PET-MAD-S 1.6 (machine-learned potential) predicts that VTiCN (R3m) has a unit cell volume (hexagonal axes) of 111.6 Å³ and a number of formula units Z of 3.
r2SCAN+rVV10 gives H2CdO2 (P-3m1) a unit cell volume of 48.52 Å³, a number of formula units Z of 1 and a volume per atom of 9.704 Å³.
MACE-MPA-0 (machine-learned potential) gives PdSr₂ (Fm-3m) a cell volume V (Z = 4) of 430.6 Å³.
PBE0 gives Ta₂MgSe₆ (Imm2) a volume of the conventional unit cell (18 atoms) of 449.7 Å³ and a volume per atom of 24.98 Å³.
r2SCAN+rVV10 predicts that AlCo₂YC (Cmcm) has a unit-cell volume of 269.7 Å³ and a number of atoms in the cell of 20.
r2SCAN+D3(BJ) gives antimony telluride (P-3m1) a unit-cell volume (5 atoms) of 166.7 Å³ and a volume per atom of 33.33 Å³.
DFT (PBEsol) gives Zr₃N (R-3c) a unit-cell volume (hexagonal axes, 24 atoms) of 423.8 Å³.
HSE12s gives WMo₂Nb₃C₂N₄ (Cm) a cell volume of 247.7 Å³, a number of atoms in the cell of 24 and a volume per atom of 10.32 Å³.
DFT (r2SCAN) predicts that AgLaO (P4/nmm) has a cell volume of 128.3 Å³ and a number of formula units Z of 2.
PET-MAD-S 1.6 (machine-learned potential) predicts that Sc₄As₂SbSe (P2/m) has a unit-cell volume (Z = 1) of 174.1 Å³.
DFT (PBE) gives B2 TiOs (Pm-3m) a unit-cell volume of 29.58 Å³ and a number of atoms in the cell of 2.
DFT (PBE) predicts that rubidium tetrachloropalladate (P4/mmm) has a unit cell volume (Z = 1) of 240.1 Å³.
DFT (r2SCAN) predicts that CsCuCdSeS (C2/m) has a unit cell volume of 575.7 Å³ and a number of formula units Z of 4.
PET-OMat-S (machine-learned potential) predicts that PtCo₄Fe (P6/mmm) has a volume of the unit cell of 72.20 Å³ and a number of atoms in the cell of 6.
rev-vdW-DF2 predicts that Bi₃AuCu₂Ba₆ (Immm) has a conventional cell volume of 885.3 Å³ and a number of formula units Z of 2.
r2SCAN+rVV10 predicts that BiK₂HCl₆ (P1) has a unit cell volume (10 atoms) of 280.7 Å³.
DFT (r2SCAN) gives Lu (P63/mmc) a volume of the conventional unit cell (2 atoms) of 58.36 Å³ and a volume per atom of 29.18 Å³.
r2SCAN+rVV10 predicts that Ge₅As₂Te₈ (P-3m1) has a conventional cell volume (Z = 1) of 402.6 Å³.
DFT (PBEsol) gives Al₄GaLa₂Si (Amm2) a volume of the conventional unit cell (Z = 2) of 333.3 Å³ and a volume per atom of 20.83 Å³.
optB88-vdW gives AlZn₃Sr (I4mm) a unit-cell volume (Z = 2) of 206.0 Å³.
PET-OMat-S (machine-learned potential) predicts that ThCr2Si2-type Ir₂GdSi₂ has a volume of the conventional unit cell of 168.6 Å³ and a number of atoms in the cell of 10.
DFT (r2SCAN) gives AuAgYMg (I4/mmm) a volume of the unit cell (Z = 4) of 330.3 Å³.
DFT (r2SCAN) gives LiCaCrN3 (Cc) a volume of the unit cell of 304.8 Å³ and a number of formula units Z of 4.
PET-OMAD-S (machine-learned potential) predicts that WC-type molybdenum mononitride (P-6m2) has a unit-cell volume of 19.79 Å³ and a number of formula units Z of 1.
DFT (r2SCAN) gives linzhiite (iron disilicide) a volume of the unit cell (Z = 1) of 36.69 Å³.
DFT (PBE) predicts that rhodium aluminide (R-3m) has a unit cell volume (hexagonal axes) of 81.11 Å³ and a number of formula units Z of 3.
DFT (r2SCAN) predicts that HfGe₃O₈ (Cmmm) has a volume of the conventional unit cell (Z = 2) of 242.9 Å³.
PET-OMat-S (machine-learned potential) predicts that Ge₅Si₃ (P3m1) has a unit cell volume (8 atoms) of 179.2 Å³.
hybrid DFT (HSE06) gives In₂NaKIBr₃ (Pm) a unit cell volume of 293.9 Å³ and a number of formula units Z of 1.
r2SCAN+U predicts that olivine-type lithium iron arsenate has a unit cell volume of 313.9 Å³ and a number of formula units Z of 4.
MEAM (force field) predicts that NiCo₂Al₆ (P-31m) (remark: doubtful: it relaxed to a cell whose proportions differ from the given one's by over 8%) has a volume of the conventional unit cell (Z = 1) of 127.5 Å³.
PET-OMat-S (machine-learned potential) gives SnCu₄N₄ (P-43m) a cell volume V of 109.3 Å³ and a number of atoms in the cell of 9.